First-principles data

## β-TeI (C2/m)
HSE06 results
computed band gap: 1.33 eV
expt.: band gap 0.78 eV (β, single crystal, thermal gap from conductivity, electrical conductivity vs temperature)

## indium orthotantalate (No. 15)
r2SCAN results
computed band gap: 3.54 eV

## Tl2SrSnTe4 (I-42m)
r2SCAN+rVV10 results
computed band gap: 0.64 eV

## Cs₂TlBiBr₆ (No. 225)
HSE06 results
computed band gap: 1.91 eV

## HfGeSe (P4/nmm)
HSE06 results
computed band gap: 0.00 eV

## SrGaSnH (No. 156), under biaxial strain of +0.8% in the (0001) plane
HSE06@PBE results
computed band gap: 0.93 eV

## NaTlTe (No. 129)
HSE06 results
computed band gap: 1.72 eV

## Ca₂WO₅ (No. 14)
r2SCAN results
computed band gap: 3.69 eV

## LiTaSe₃ (No. 5)
HSE06 results
computed band gap: 1.08 eV

## Sc₂AlC₂ (No. 139)
r2SCAN results
computed band gap: 0.00 eV

## K2CuP (P3121)
HSE06 results
computed band gap: 1.29 eV

## MgIBr (P-3m1)
r2SCAN+rVV10 results
computed band gap: 3.87 eV

## B1 lanthanum monophosphide, at 8 GPa
LDA results
computed band gap: 0.00 eV

## GaInBP₃ (No. 156)
HSE06@PBE results
computed band gap: 0.90 eV

## MoTe (No. 176)
r2SCAN+rVV10 results
computed band gap: 0.00 eV

## Tl₂Bi₂S (No. 164)
HSE06 results
computed band gap: 0.00 eV